Simulation summary

tetragonal Ca2 Cs1 F7 Rb2 (I4/mmm, tetragonal)
functional: r2SCAN
energy above hull: 4 meV/atom
cohesive energy: 4.62 eV/atom
density: 3.73 g/cm³

C20H14SSe (P-1)
functional: r2SCAN+rVV10
energy above hull: 175 meV/atom
cohesive energy: 5.30 eV/atom
density: 1.65 g/cm³

monoclinic P2 S6 Sr2 (P2_1/c, monoclinic)
functional: r2SCAN
energy above hull: 0.0 meV/atom
cohesive energy: 4.13 eV/atom
density: 2.94 g/cm³

Rb3YAc2S6 (C2/m)
functional: r2SCAN+rVV10
energy above hull: 15 meV/atom
cohesive energy: 4.92 eV/atom
density: 4.48 g/cm³
formation energy with spin-orbit coupling: -2.167 eV/atom

RbLiHgSe2 (I-4m2)
functional: r2SCAN+rVV10
energy above hull: 0.0 meV/atom
cohesive energy: 2.74 eV/atom
density: 5.68 g/cm³
formation energy with spin-orbit coupling: -1.034 eV/atom

trigonal Na2 O6 Pt1 Te1 (P-31c, trigonal)
functional: r2SCAN
energy above hull: 0.0 meV/atom
cohesive energy: 4.04 eV/atom
density: 6.16 g/cm³
formation energy with spin-orbit coupling: -1.332 eV/atom

monoclinic Br6 Ga2 Mn1 (C2/c, monoclinic)
functional: r2SCAN+U+rVV10
energy above hull: 39 meV/atom
density: 4.16 g/cm³

orthorhombic lanthanum orthoferrite (Imma, orthorhombic)
functional: r2SCAN+U
energy above hull: 0.0 meV/atom
density: 6.62 g/cm³
experimental value: LaFeO3 (perovskite, Pnma): density 6.631 g/cm³ (from unit-cell volume)

monoclinic At1 Br2 Li3 (Cc, monoclinic)
functional: r2SCAN+rVV10
energy above hull: 24 meV/atom
density: 3.89 g/cm³
formation energy with spin-orbit coupling: -1.472 eV/atom

monoclinic Cu2 K1 Li1 Te2 (C2/m, monoclinic)
functional: r2SCAN
energy above hull: 28 meV/atom
cohesive energy: 3.12 eV/atom
density: 4.85 g/cm³
formation energy with spin-orbit coupling: -0.656 eV/atom

C12H15NOS (P-1)
functional: r2SCAN+rVV10
energy above hull: 148 meV/atom
cohesive energy: 4.74 eV/atom
density: 1.39 g/cm³

tetragonal Ba1 Br6 Ca1 Sn1 (P4_2nm, tetragonal)
functional: r2SCAN+rVV10
energy above hull: 83 meV/atom
cohesive energy: 3.68 eV/atom
density: 3.79 g/cm³
formation energy with spin-orbit coupling: -1.806 eV/atom